DFT results

Compound & Space group & Theory & CO adsorption energy (RPBE) [eV] \\
\hline
AgBi₂Te₄ (0001) & P-3m1 & RPBE & -0.01 \\